1. PbS2 (I4/mcm), start: HSE06: G₀W₀@HSE06 min. Eg^dir (G0W0, HSE06 start) 1.59 eV, Eg^dir − Eg (HSE06+G0W0) 0.85 eV